DFT results

Crystal; Space group; Functional; Result
BaZnSn; P4/nmm; DFT-r2SCAN; "cell volume V 183.4 Å³; number of formula units Z 2; volume per atom 30.57 Å³"
KRuP; P4/nmm; r2SCAN+rVV10; "cell volume 130.5 Å³; number of formula units Z 2"
RbVCl6; C2/m; DFT-PBEsol; unit cell volume (16 atoms) 442.0 Å³
TiTaW2; Cmm2; DFT-r2SCAN; unit-cell volume (8 atoms) 132.8 Å³
Zr3AlO; Cmcm; DFT-r2SCAN; "unit cell volume 344.8 Å³; number of atoms in the cell 20"
CsCu5Se3; Pmma; DFT-r2SCAN; unit cell volume (Z = 2) 370.6 Å³
CuAlAt4; I-4; r2SCAN+rVV10; "volume of the unit cell 461.5 Å³; number of formula units Z 2"
SrSnS3; C2/m; HSEsol; cell volume V (Z = 4) 474.9 Å³
Ta2V2WCr; P4mm; vdW-DF3-opt2; "cell volume V 88.96 Å³; number of formula units Z 1"
CaHf3N4; Pm-3m; DFT-r2SCAN; "volume of the conventional unit cell (8 atoms) 96.00 Å³; volume per atom 12.00 Å³"
PtCo3Ge2; P-6m2; PET-OMat-S (machine-learned potential); unit cell volume (Z = 1) 77.64 Å³
GaAl5N6; P31m; PET-OMAD-S+D3(BJ) (machine-learned potential); unit cell volume (Z = 1) 125.2 Å³